Compound & Symmetry & Case & Functional & Remark & Result \\
\hline
Pb$_3$GeO$_5$ & P2$_1$ & C at the O position (C$_\text{O}$), site 2a at 0.2 0.54 0.4 & r²SCAN with HSE06 band edges & - & ZPL (h⁺ capture at q = +1) 1.68 eV; reorganization energy for hole capture by the q = +1 defect 0.55 eV; mean phonon energy E$_{ph}$ for capture of a hole by the +1 charge state 73 meV; classical activation energy for non-radiative capture of a hole by the defect with charge +1 0.59 eV; peak photon energy emitted if hole capture by the +1 charge state is radiative 1.13 eV; spectral width of the emission at room temperature (h⁺ capture, initial q = +1) 0.50 eV \\
rhombohedral BaTiO$_3$ & - & Co at the Ba position (Co$_\text{Ba}$) & r²SCAN with HSE06 band edges & - & ZPL energy for electron capture by the +1 charge state 2.43 eV; relaxation energy for electron capture in charge state +1 0.94 eV; avg. phonon energy (e⁻ capture at q = +1) 65 meV; Huang–Rhys factor (lower bound) for electron capture in the +1 charge state 14.5 \\
Ca$_4$SiN$_4$ & P2$_1$/c & C at the N position (C$_\text{N}$), site 4e at 0.4 0.53 0.6 & r²SCAN with HSE06 band edges & further charges may be stable & ZPL (h⁺ capture at q = -1) 1.70 eV; reorganization energy for hole capture by the q = -1 defect 0.55 eV; mean phonon energy E$_{ph}$ for capture of a hole by the -1 charge state 61 meV; HR factor S, lower limit (h⁺ capture, charge state -1) 9.1; classical activation energy for non-radiative capture of a hole by the defect with charge -1 0.61 eV; peak photon energy emitted if hole capture by the -1 charge state is radiative 1.15 eV \\
CaHfTi2O7 & P-1 & Nb on Ti's site, site 2i at 0.13 0.88 0.25 & r²SCAN with HSE06 band edges & - & ZPL (h⁺ capture at q = 0) 3.87 eV; reorganization energy for hole capture by the q = 0 defect 0.73 eV; mean phonon energy E$_{ph}$ for capture of a hole by the 0 charge state 82 meV; HR factor S, lower limit (h⁺ capture, charge state 0) 8.8; classical activation energy for non-radiative capture of a hole by the defect with charge 0 3.40 eV; peak photon energy emitted if hole capture by the 0 charge state is radiative 3.14 eV \\
SrSc$_2$F$_8$ & C2/m & Mg at the Sc position (Mg$_\text{Sc}$) & r²SCAN with HSE06 band edges & - & ZPL energy for electron capture by the 0 charge state 6.63 eV; avg. phonon energy (e⁻ capture at q = 0) 58 meV; peak emission energy E$_{em}$ for electron capture at charge 0 (if radiative) 4.45 eV \\
K$_3$Al$_2$As$_3$ & P2$_1$/m & Mn at the Al position (Mn$_\text{Al}$) & r²SCAN+rVV10 with HSE06 band edges & - & ZPL energy for electron capture by the 0 charge state 1.45 eV; relaxation energy for electron capture in charge state 0 0.33 eV; avg. phonon energy (e⁻ capture at q = 0) 24 meV; peak emission energy E$_{em}$ for electron capture at charge 0 (if radiative) 1.12 eV \\
h-BN & P6$_3$/mmc & Be at the B position (Be$_\text{B}$) & DD-RSH-CAM & further charges may be stable & ZPL energy for electron capture by the 0 charge state 5.23 eV; relaxation energy for electron capture in charge state 0 0.55 eV; avg. phonon energy (e⁻ capture at q = 0) 160 meV; Huang–Rhys factor (lower bound) for electron capture in the 0 charge state 3.4; classical barrier for nonradiative electron capture in the 0 charge state 10.00 eV; peak emission energy E$_{em}$ for electron capture at charge 0 (if radiative) 4.68 eV \\
La$_3$YO$_6$ & R$\bar{3}$ & N at the O position (N$_\text{O}$), site 18f at 0.03 0.21 0.41 & r²SCAN with HSE06 band edges & - & ZPL energy for electron capture by the 0 charge state 3.11 eV; avg. phonon energy (e⁻ capture at q = 0) 44 meV; Huang–Rhys factor (lower bound) for electron capture in the 0 charge state 23.4; classical barrier for nonradiative electron capture in the 0 charge state 1.07 eV; peak emission energy E$_{em}$ for electron capture at charge 0 (if radiative) 2.09 eV \\
sapphire (Al$_2$O$_3$) & - & Zr at the Al position (Zr$_\text{Al}$) & r²SCAN with HSE06 band edges & - & ZPL (h⁺ capture at q = 0) 6.27 eV; reorganization energy for hole capture by the q = 0 defect 1.17 eV; mean phonon energy E$_{ph}$ for capture of a hole by the 0 charge state 92 meV; HR factor S, lower limit (h⁺ capture, charge state 0) 12.7; classical activation energy for non-radiative capture of a hole by the defect with charge 0 5.53 eV; peak photon energy emitted if hole capture by the 0 charge state is radiative 5.10 eV \\
ScInTe$_3$ & Cmc2$_1$ & F at the Te position (F$_\text{Te}$), site 4a at 0 0.4 0.69 & r²SCAN+rVV10 with HSE06 band edges & - & ZPL energy for electron capture by the 0 charge state 0.69 eV; relaxation energy for electron capture in charge state 0 0.36 eV; avg. phonon energy (e⁻ capture at q = 0) 15 meV; Huang–Rhys factor (lower bound) for electron capture in the 0 charge state 23.9; classical barrier for nonradiative electron capture in the 0 charge state 0.08 eV; peak emission energy E$_{em}$ for electron capture at charge 0 (if radiative) 0.33 eV \\
Zn$_4$P$_6$ON$_{12}$ & I$\bar{4}$3m & Al at the Zn position (Al$_\text{Zn}$) & r²SCAN with HSE06 band edges & - & ZPL (h⁺ capture at q = 0) 3.70 eV; reorganization energy for hole capture by the q = 0 defect 0.71 eV; mean phonon energy E$_{ph}$ for capture of a hole by the 0 charge state 61 meV; peak photon energy emitted if hole capture by the 0 charge state is radiative 2.99 eV \\
InGaO3 & R-3 & Mg on In's site & r²SCAN with HSE06 band edges & - & ZPL energy for electron capture by the 0 charge state 2.29 eV; relaxation energy for electron capture in charge state 0 1.35 eV; avg. phonon energy (e⁻ capture at q = 0) 45 meV; Huang–Rhys factor (lower bound) for electron capture in the 0 charge state 29.9; classical barrier for nonradiative electron capture in the 0 charge state 0.16 eV; peak emission energy E$_{em}$ for electron capture at charge 0 (if radiative) 0.94 eV \\
Ba$_3$Sc(CO$_3$)F$_7$ & Cmcm & F vacancy (V$_\text{F}$), site 16h at 0.12 0.24 0.5 & r²SCAN with HSE06 band edges & - & ZPL (h⁺ capture at q = 0) 5.77 eV; reorganization energy for hole capture by the q = 0 defect 1.54 eV; mean phonon energy E$_{ph}$ for capture of a hole by the 0 charge state 44 meV; HR factor S, lower limit (h⁺ capture, charge state 0) 35.4; classical activation energy for non-radiative capture of a hole by the defect with charge 0 2.90 eV; peak photon energy emitted if hole capture by the 0 charge state is radiative 4.23 eV \\
β-Ga$_2$O$_3$ & - & Na at the Ga position (Na$_\text{Ga}$), site 4i at 0.34 0 0.19 & HSE06 & - & ZPL energy for electron capture by the -1 charge state 2.74 eV; relaxation energy for electron capture in charge state -1 1.23 eV; avg. phonon energy (e⁻ capture at q = -1) 53 meV; Huang–Rhys factor (lower bound) for electron capture in the -1 charge state 23.1; classical barrier for nonradiative electron capture in the -1 charge state 0.46 eV; peak emission energy E$_{em}$ for electron capture at charge -1 (if radiative) 1.51 eV \\
orthorhombic perovskite BiInO$_3$ & Pna2$_1$ & O vacancy (V$_\text{O}$), site 4a at 0.17 0.16 0.23 & r²SCAN with HSE06 band edges & further charges may be stable & ZPL (h⁺ capture at q = 0) 2.21 eV; reorganization energy for hole capture by the q = 0 defect 0.93 eV; mean phonon energy E$_{ph}$ for capture of a hole by the 0 charge state 37 meV; HR factor S, lower limit (h⁺ capture, charge state 0) 25.4; classical activation energy for non-radiative capture of a hole by the defect with charge 0 0.44 eV; peak photon energy emitted if hole capture by the 0 charge state is radiative 1.28 eV \\
B-Ta$_2$O$_5$ & C2/c & Sn at the Ta position (Sn$_\text{Ta}$) & HSE06 & - & ZPL energy for electron capture by the 0 charge state 3.77 eV; relaxation energy for electron capture in charge state 0 1.61 eV; avg. phonon energy (e⁻ capture at q = 0) 51 meV; Huang–Rhys factor (lower bound) for electron capture in the 0 charge state 31.9; classical barrier for nonradiative electron capture in the 0 charge state 0.72 eV; peak emission energy E$_{em}$ for electron capture at charge 0 (if radiative) 2.16 eV \\
icosahedral boron arsenide (B$_6$As) & - & B vacancy (V$_\text{B}$), site 18h at 0.1 0.9 0.38 & r²SCAN with HSE06 band edges & further charges may be stable & ZPL (h⁺ capture at q = -1) 2.05 eV; reorganization energy for hole capture by the q = -1 defect 0.27 eV; mean phonon energy E$_{ph}$ for capture of a hole by the -1 charge state 60 meV; HR factor S, lower limit (h⁺ capture, charge state -1) 4.5; classical activation energy for non-radiative capture of a hole by the defect with charge -1 2.97 eV; peak photon energy emitted if hole capture by the -1 charge state is radiative 1.78 eV \\
Cu$_2$MgSnTe$_4$ & I$\bar{4}$ & Sn on the Mg site (Sn$_\text{Mg}$) & r²SCAN+rVV10 with HSE06 band edges & further charges may be stable & ZPL energy for electron capture by the +2 charge state 0.36 eV; relaxation energy for electron capture in charge state +2 0.14 eV; avg. phonon energy (e⁻ capture at q = +2) 12 meV; Huang–Rhys factor (lower bound) for electron capture in the +2 charge state 11.8; classical barrier for nonradiative electron capture in the +2 charge state 0.08 eV; peak emission energy E$_{em}$ for electron capture at charge +2 (if radiative) 0.22 eV \\
rock-salt SrO & Fm-3m & O vacancy & r²SCAN with HSE06 band edges & further charges may be stable & ZPL energy for electron capture by the +2 charge state 2.60 eV; relaxation energy for electron capture in charge state +2 0.80 eV; avg. phonon energy (e⁻ capture at q = +2) 43 meV; Huang–Rhys factor (lower bound) for electron capture in the +2 charge state 18.5; classical barrier for nonradiative electron capture in the +2 charge state 1.00 eV; peak emission energy E$_{em}$ for electron capture at charge +2 (if radiative) 1.79 eV \\
2H-WSe$_2$ & P6$_3$/mmc & Ru at the W position (Ru$_\text{W}$) & DD-RSH-CAM & - & ZPL energy for electron capture by the +1 charge state 1.03 eV; relaxation energy for electron capture in charge state +1 0.16 eV; avg. phonon energy (e⁻ capture at q = +1) 16 meV; Huang–Rhys factor (lower bound) for electron capture in the +1 charge state 9.6; classical barrier for nonradiative electron capture in the +1 charge state 1.22 eV; peak emission energy E$_{em}$ for electron capture at charge +1 (if radiative) 0.87 eV \\
InSbS$_3$ & Pnma & Sn at the Sb position (Sn$_\text{Sb}$) & r²SCAN+rVV10 with HSE06 band edges & further charges may be stable & ZPL energy for electron capture by the 0 charge state 1.36 eV; relaxation energy for electron capture in charge state 0 0.45 eV; avg. phonon energy (e⁻ capture at q = 0) 25 meV; Huang–Rhys factor (lower bound) for electron capture in the 0 charge state 17.7; classical barrier for nonradiative electron capture in the 0 charge state 0.47 eV; peak emission energy E$_{em}$ for electron capture at charge 0 (if radiative) 0.92 eV \\
Ti$_3$O$_3$N$_2$ & Cm & Mn at the Ti position (Mn$_\text{Ti}$), site 2a at 0.73 0 0.89 & r²SCAN with HSE06 band edges & further charges may be stable & ZPL energy for electron capture by the +1 charge state 1.83 eV; relaxation energy for electron capture in charge state +1 0.77 eV; avg. phonon energy (e⁻ capture at q = +1) 63 meV; Huang–Rhys factor (lower bound) for electron capture in the +1 charge state 12.3; peak emission energy E$_{em}$ for electron capture at charge +1 (if radiative) 1.05 eV \\
YOF & Pnma & Zr at the Y position (Zr$_\text{Y}$) & r²SCAN with HSE06 band edges & further charges may be stable & ZPL (h⁺ capture at q = 0) 5.32 eV; reorganization energy for hole capture by the q = 0 defect 1.25 eV; mean phonon energy E$_{ph}$ for capture of a hole by the 0 charge state 65 meV; HR factor S, lower limit (h⁺ capture, charge state 0) 19.2; classical activation energy for non-radiative capture of a hole by the defect with charge 0 3.31 eV; peak photon energy emitted if hole capture by the 0 charge state is radiative 4.07 eV \\
Ba$_3$Lu$_4$O$_9$ & R3 & O vacancy (V$_\text{O}$), site 9b at 0.0 0.54 0.58 & DD-RSH-CAM & further charges may be stable & ZPL (h⁺ capture at q = +1) 4.11 eV; reorganization energy for hole capture by the q = +1 defect 1.18 eV; mean phonon energy E$_{ph}$ for capture of a hole by the +1 charge state 39 meV; HR factor S, lower limit (h⁺ capture, charge state +1) 30.3; classical activation energy for non-radiative capture of a hole by the defect with charge +1 1.81 eV; peak photon energy emitted if hole capture by the +1 charge state is radiative 2.93 eV \\